Computed values

Calculations on Ce1 N2 Sb1 U1 (I4mm) with r²SCAN yield an energy above hull of 0.0 meV/atom, a cohesive energy of 5.86 eV/atom, a states at Fermi level of 0.06 per eV per atom, an unenhanced Sommerfeld coefficient of 0.65 mJ/(mol K²), a density of 9.04 g/cm³ and a formation energy with spin-orbit coupling of -1.588 eV/atom.